- CoLa2O6Pd in R-3: r2SCAN+U elastic modulus c11 260 GPa, elastic modulus c12 145 GPa, elastic modulus c13 115 GPa, elastic modulus c33 246 GPa, elastic modulus c44 67.6 GPa, elastic modulus c14 -1.6 GPa